Calculated properties

DFT (PBE) gives Hf2Ni [I4/mcm] a unit cell volume of 215.2 Å³, a number of formula units Z of 4 and a volume per atom of 17.93 Å³. r2SCAN meta-GGA predicts that CsNa2SbSe3S [Cm] has a unit cell volume of 525.9 Å³ and a number of atoms in the cell of 16. r2SCANh gives CuCd2GaSe4 [I-42m] a unit cell volume of 401.1 Å³, a number of atoms in the cell of 16 and a volume per atom of 25.07 Å³. r2SCAN+U+rVV10 gives Sr2Co2O5 [Pmc21] a unit cell volume (36 atoms) of 474.1 Å³ and a volume per atom of 13.17 Å³. DFT (PBE) gives Ba3HfZr2O9 [Cmmm] a unit cell volume of 454.4 Å³ and a number of atoms in the cell of 30. r2SCAN meta-GGA gives AgTe3 [P21/c] a unit cell volume (Z = 4) of 516.8 Å³. r2SCANh gives anti-ReO3 copper nitride a unit cell volume of 54.52 Å³ and a number of atoms in the cell of 4. HSE06 hybrid DFT gives Rb4Au4Se2TeS [Imm2] a unit cell volume of 846.8 Å³, a number of formula units Z of 2 and a volume per atom of 35.28 Å³. SG4 gives Mg4IrAuIn2 [P-6m2] a unit cell volume (8 atoms) of 158.1 Å³. r2SCAN meta-GGA gives Cr6CN3 [R3] a unit cell volume (hexagonal axes, Z = 3) of 290.7 Å³. r2SCAN meta-GGA predicts that KNaP3 [Fmmm] has a unit cell volume (40 atoms) of 984.4 Å³. SevenNet-l3i5 (machine-learned potential) predicts that YMo4Cu3O12 [Im-3] has a unit cell volume of 458.7 Å³ and a number of formula units Z of 2. r2SCAN meta-GGA gives Sc2ZrCd2B4 [P-3m1] a unit cell volume of 126.9 Å³ and a number of atoms in the cell of 9. DFT (PBEsol) predicts that lithium osmate [R-3c] has a unit cell volume (hexagonal axes) of 292.6 Å³ and a number of atoms in the cell of 30. TPSS predicts that Ni5Si3 [Cmmm] has a unit cell volume (Z = 2) of 171.3 Å³. DFT-LDA gives ScAlGa [I4/mmm] a unit cell volume of 207.2 Å³, a number of formula units Z of 4 and a volume per atom of 17.27 Å³.